{"compound": "GeTeSe glass (atomic ratio Ge:Te:Se = 28:26:46)", "method": "r²SCAN with HSE06's shift", "remark": "a learned potential made the glass", "refractive index at 1550 nm": 2.971}